r2SCAN with HSE06 band edges predicts that Zr_Sr in Zr7Sr2O16 (R-3) (growth conditions giving the lowest defect formation energy) (remark: further charges may be stable) has a defect formation enthalpy with the Fermi energy at midgap of -1.55 eV.